First-principles data

| Formula | Symmetry | Theory | Result |
|---|---|---|---|
| orthorhombic hafnium vanadium oxide (HfVO4) | Pmc21 | PET-OMat-S (machine-learned potential) | cell volume (12 atoms) 223.4 Å³ |
| GaAlP2 | Cm | LDA | unit cell volume 475.8 Å³; number of formula units Z 6 |
| monoclinic CsRbLi2BrCl3 | Cm | MS1 | unit cell volume (16 atoms) 484.0 Å³; volume per atom 30.25 Å³ |
| Ti3Si2Ge4 | C2 | HISS | unit cell volume (Z = 2) 266.2 Å³ |
| orthorhombic Ba4Mg2PtAuSn4 | Imm2 | HSE12s | conventional cell volume (Z = 2) 800.7 Å³; volume per atom 33.36 Å³ |
| rhombohedral strontium hexafluorosilicate | R-3 | r2SCAN | unit cell volume (hexagonal axes) 328.8 Å³; number of atoms in the cell 24 |
| rhombohedral palladium monotelluride | R-3m | rev-vdW-DF2 | volume of the unit cell (hexagonal axes) 285.8 Å³; number of formula units Z 6 |
| cubic lanthanum indate | - | SevenNet-0+D3(BJ) (machine-learned potential) | unit cell volume 71.48 Å³; number of atoms in the cell 5; volume per atom 14.30 Å³ |
| tetragonal lanthanum copper arsenide (LaCu6As2) | P4/mmm | PBEsol | conventional cell volume (Z = 1) 136.0 Å³; volume per atom 15.11 Å³ |
| trigonal strontium magnesium copper silicide (SrMgCu2Si2) | P-3m1 | r2SCAN+SOC | unit-cell volume (Z = 1) 109.5 Å³ |
| Ta7Cr | R-3m | optB88-vdW | unit-cell volume (hexagonal axes, 24 atoms) 416.4 Å³; volume per atom 17.35 Å³ |
| rhombohedral hafnium zirconium oxide (Hf3ZrO) | R3 | r2SCAN | unit cell volume (hexagonal axes, Z = 9) 829.8 Å³ |